Computed values

With HSE06, we obtain for MgHfCl6 (P-31c) a computed E_g (direct) of 5.49 eV, a computed SOC-corrected band gap of 5.34 eV and a computed smallest direct gap including spin–orbit coupling (SOC) of 5.43 eV.

With r2SCAN with hybrid band edges, we obtain for the Sr0.8B0.2O1.1/GaN interface (remark: a learned potential made the glass; this method failed a lab check: barrier for electrons) a conduction band offset (Sr0.8B0.2O1.1 relative to GaN) of 1.59 eV.

With r²SCAN, we obtain for HgCu2SbS4 (I-42m) a DOS near E_F (about ±0.2 eV) of 0.397 states/eV per atom.

With r2SCAN with HSE06 band edges, we obtain for a Si-site vacancy in HT-clinoenstatite magnesium metasilicate (remark: further charges may be stable) a (+/2+) charge transition level above the VBM of 0.67 eV, a (+/2+) charge transition level below the CBM of 5.92 eV, a (0/+) charge transition level above the VBM of 1.50 eV, a (0/+) charge transition level below the CBM of 5.08 eV, a (4−/3−) charge transition level above the VBM of 3.97 eV and a (4−/3−) charge transition level below the CBM of 2.61 eV.

With r²SCAN, we obtain for ZrRuIrGa (111) (F-43m) (half a layer of Ru termination above Ga) an E_vac − E_F of 4.7 eV.

With r²SCAN, we obtain for PuCoSn (P-62m) a magnetization M of 1.5 μ_B/atom.

Calculations on BaAsSe3 (P2_1/c) with r2SCAN+rVV10 yield a hole eff. mass (19° from ab-plane normal) of 1.0 m₀, a m* of holes at 19° from the a-axis of 1.9 m₀ and a b-axis hole mass m_h,b of 4.1 m₀.

With r2SCAN with spin–orbit coupling, we obtain for Cu2ZrTe3 (C2/m) (remark: The undoped crystal's own electrons and holes change the coefficient by 10 μV/K or more up to 10¹⁹ per cm³ at 300 K, up to 10²⁰ at 600 K and up to 10²⁰ at 900 K, and the second set's often at heavier doping and lower temperature too. Those values, of which some even have their sign reversed, hang on the overlap, and on giving electrons and holes the same relaxation time. r2SCAN can close a real gap. HSE06 gives these bands a gap of 0.19 eV) an intrinsic σ/τ along the most conductive axis at 300 K of 8.9 ×10¹⁸ per Ω m s, an intrinsic σ/τ along the most conductive axis at 600 K of 15 ×10¹⁸ per Ω m s, an intrinsic σ/τ along the most conductive axis at 900 K of 21 ×10¹⁸ per Ω m s, a relaxation-time-normalized conductivity at 300 K (undoped, second-highest principal value) of 1.7 ×10¹⁸ per Ω m s, a relaxation-time-normalized conductivity at 600 K (undoped, second-highest principal value) of 2.9 ×10¹⁸ per Ω m s and a relaxation-time-normalized conductivity at 900 K (undoped, second-highest principal value) of 4.5 ×10¹⁸ per Ω m s.

Calculations on PdTl2F6 (Fm-3m) with rMS-RPBEl yield an average volume per atom of 20 A^3/atom.

With HSE06 with spin–orbit coupling, we obtain for valence-band holes in Rb3BAs2 (C2/c) a thermopower at 900 K for a doping level of 1e+18 cm⁻³ of 732 μV K⁻¹, a thermopower at 900 K for a doping level of 1e+19 cm⁻³ of 534 μV K⁻¹, a thermopower at 900 K for a doping level of 1e+20 cm⁻³ of 337 μV K⁻¹ and a thermopower at 900 K for a doping level of 1e+21 cm⁻³ of 149 μV K⁻¹.

With r2SCAN+rVV10 with HSE06 band edges, we obtain for interstitial H in Rb6InP3S14 (C2/c) (in the growth that favours it most) a defect formation energy of the +1 charge state for E_F at the valence band edge of 0.07 eV, a defect formation energy of the 0 charge state for E_F at the valence band edge of 1.86 eV and a defect formation energy of the -1 charge state for E_F at the valence band edge of 3.73 eV.

Calculations on V2Mo5 (C2/m) with r²SCAN yield a formation energy from the elements of -0.1 eV atom⁻¹.

With r²SCAN, we obtain for Mg2Ag5 (C2/c) a ħω_p (intraband, unscreened) of 7.26 eV, a minimum unscreened plasma energy over polarizations of 6.26 eV, a lowest plasmon energy of 7.59 eV, a localised surface plasmon Q factor (−ε_1/ε_2) for 633 nm light of 4.3, an α_s (opaque sample) of 13 % and a daylight transmittance of a 10 nm film of 42 %.

Calculations on KPt2Se3 (R-3m) with r2SCAN+rVV10 shifted to the HSE06 gap yield an ordinary refractive index at 589 nm of 4.41 and a refractive index at 589 nm for light polarized along c of 2.64.

Calculations on Zr2AlSiGe (Imm2) with optPBE-vdW yield a computed energy band gap of 0.0 eV.

Calculations on Pt2As (C2/m) with r²SCAN yield an average partial charge on platinum by Bader partitioning of -0.24 e and an average partial charge on arsenic by Bader partitioning of 0.48 e.